Calculated properties

Crystal & Symmetry & System & Method & Average lattice thermal conductivity at 300 K (BTE, r2SCAN) with the atomic mass of one element changed [W m-1 K-1] & Maximum directional κ$_{L}$ at 300 K from the r2SCAN phonon Boltzmann transport equation with one element's mass modified [W m-1 K-1] & Minimum over directions of the lattice thermal conductivity κ$_{l}$ at 300 K from r2SCAN Boltzmann transport with mass substitution on one element [W m-1 K-1] & κ$_{lat}$ anisotropy ratio (max/min) at 300 K from the r2SCAN phonon BTE with mass substitution on a single element & r2SCAN BTE isotope-pure κ$_{ph}$ at T = 300 K, averaged over directions, with one element assigned a different mass [W m-1 K-1] & r²SCAN BTE mode-averaged phonon linewidth normalized by frequency at 300 K with mass substitution on one element [%] \\
\hline
TaCu$_{2}$AgSe$_{4}$ & P$\bar{4}$2m & temperature: 300, mass of: Ag, mass: 300.0 & Boltzmann equation in r²SCAN+rVV10, with Ag's mass set to 300 & 2.57 & 2.69 & 2.34 & 1.15 & 2.59 & 2.20 \\
zinc aluminum selenide (ZnAl$_{2}$Se$_{4}$) & Fd$\bar{3}$m & temperature: 300, mass of: Se, mass: 32.1 & Boltzmann equation in r²SCAN, with Se's mass set to 32.1 & 8.43 & 8.43 & 8.43 & 1.00 & 8.55 & 1.85 \\
MoLa$_{6}$O$_{12}$ & R$\bar{3}$ & temperature: 300, mass of: Mo, mass: 183.8 & Boltzmann equation in r²SCAN, with Mo's mass set to 183.8 & 3.20 & 3.75 & 2.92 & 1.28 & 3.20 & 3.37 \\
KGaSb4 & Pnma & temperature: 300, mass of: K, mass: 2.0 & Boltzmann equation in r²SCAN, with K's mass set to 2 & 2.89 & 6.06 & 1.25 & 4.84 & 2.93 & 2.60 \\